Sn₄BiPTe₄ (space group R3m); self-consistent phonons (a learned potential corrected by r²SCAN, on DFT's structure as the potential relaxed it when warm); lattice anharmonicity σ at 300 K (SCPH with an r²SCAN-corrected force field, zero-point effects omitted): 0.38; static ω of the softest cell-doubling phonon (T = 300 K, SCPH, r²SCAN-corrected ML potential): -7 1/cm; static ω(Γ) of the lowest optical branch at T = 300 K (SCPH, ML potential corrected to r2SCAN): -6 1/cm; lowest static mode wavenumber in the superlattice at 300 K from SCPH using an r2SCAN-corrected machine-learned force field: -7 1/cm; S_vib (300 K, SCPH, r2SCAN-corrected MLIP): 491 J/(mol K); F_vib(300 K, SCPH, r2SCAN-corrected MLIP): -75.1 meV/atom